Computed values

With r²SCAN+SOC, we obtain for conduction-band electrons in K2Mg5Sn3 in No. 139 (remark: The undoped crystal's own electrons and holes change the coefficient by 10 μV/K or more up to 10²⁰ per cm³ at 300 K, up to 10²¹ at 600 K and up to 10²¹ at 900 K, and the second set's often at heavier doping and lower temperature too. Those values hang on the overlap, and on giving electrons and holes the same relaxation time. r2SCAN can close a real gap. HSE06 gives these bands no gap) a (S²σ/τ)_max at T = 300 K of 13 ×10¹⁰ W/(m K² s), a (S²σ/τ)_max at T = 600 K of 34 ×10¹⁰ W/(m K² s) and a (S²σ/τ)_max at T = 900 K of 52 ×10¹⁰ W/(m K² s).
Calculations on tetragonal AlGaAs2 (112) [zincblende (110)] with a cubic AlAs (110) overlayer, coincidence cell 4 with r²SCAN+rVV10 yield a work of separation W_sep of 1.02 J m-2, a smallest atom-to-atom distance between the two slabs of 2.45 Å and an interfacial dipole of -0.02 eV.
With r2SCAN meta-GGA, we obtain for MgAgP in No. 216 a max. thickness-shear k² of 0.7 %, a highest transverse thin-film piezoelectric coefficient e_31,f of 0.24 C m⁻² and a maximum energy harvesting figure of merit of 0.31 GPa.
With HSE06+SOC, we obtain for Ag2CdSnTe2Se2 in No. 42 an a-axis Seebeck coefficient α_a (undoped, T = 300 K) of -144 μV/K, an a-axis Seebeck coefficient α_a (undoped, T = 600 K) of -51 μV/K, an a-axis Seebeck coefficient α_a (undoped, T = 900 K) of -1 μV/K, an intrinsic Seebeck coefficient along the b axis at 300 K of -579 μV/K, an intrinsic Seebeck coefficient along the b axis at 600 K of -348 μV/K and an intrinsic Seebeck coefficient along the b axis at 900 K of -271 μV/K.
Calculations on Cu2RhF6 in Pnnm (at 300 K) with r2SCAN meta-GGA yield an ω at 50% κ_ph accumulation (100 nm grains) of 52 cm-1 and an ω at 90% κ_ph accumulation (100 nm grains) of 132 cm-1.
With r²SCAN+rVV10, we obtain for Rb(H2)(SeH) in No. 26 a heat of formation of -0.46 eV/atom.
Calculations on Sc2Pt2Ga3Si in Cm with r2SCAN meta-GGA yield an optical reflectivity R at 450 nm of 50 %, an optical reflectivity R at 550 nm of 52 %, an optical reflectivity R at 633 nm of 53 % and an optical reflectivity R at 650 nm of 53 %.
With r2SCAN meta-GGA, we obtain for BaLaCuTe3 in Pnma a mass density of 5.88 g/cm^3, a formation energy ΔE_cp relative to the most competing phases of -18 meV per atom and an E_coh per atom of 4.31 eV/atom.